We ran r2SCAN+rVV10 on LaCuSnSe₃ (P2₁/m) and found that its second-order elastic constant C46 is -3.6 GPa. When YSc₂Sn (P4/mmm) is calculated with r2SCAN, the calculated band gap in the presence of spin-orbit coupling is 0.00 eV. We ran r2SCAN on Ca₂Rh₂Sn₃ (C2/m) and found that its second-order elastic constant C44 is 61.3 GPa, its second-order elastic constant C55 is 39.0 GPa, its second-order elastic constant C66 is 28.6 GPa, its second-order elastic constant C15 is 4.6 GPa, its second-order elastic constant C25 is 1.6 GPa and its second-order elastic constant C35 is 25.8 GPa. We ran r2SCAN+rVV10 on Ti₂GaN(0001) on OsAs₂(010) (remark: this method failed a lab check: work of separation) and found that its work of separation (WoS) is 4.49 J m-2.